| Formula | Space group | Case | Theory | HSE06 κph(300 K) along the crystallographic c axis from the Peierls–Boltzmann equation [W/m-K] |
|---|---|---|---|---|
| YHSe | P-6m2 | temperature: 300, grain: 20 | HSE06 | 29.82 |
| orthorhombic Be2 Mg1 Te3 | Cmc2₁ | temperature: 300 | HSE06 | 19.01 |
| YWN3 | Pnma | temperature: 300 | HSE06 | 4.29 |